r²SCAN run on ZrPbO3 (space group Ima2, No. 46) (remark: without LO-TO splitting) finished: highest phonon wavenumber at q = 0 (without LO–TO splitting) = 772 cm^-1
r²SCAN run on Ca2GeS4 (space group Ama2) (remark: has imaginary modes; without LO-TO splitting) finished: highest phonon wavenumber at q = 0 (without LO–TO splitting) = 409 cm^-1
r²SCAN run on Cu3Au-type Pt3Ti, +2% uniaxial strain along [111] (remark: without LO-TO splitting) finished: highest phonon wavenumber at q = 0 (without LO–TO splitting) = 177 cm^-1
r²SCAN run on ZrSnSi2O7 (space group C2, No. 5) (remark: without LO-TO splitting) finished: highest phonon wavenumber at q = 0 (without LO–TO splitting) = 1027 cm^-1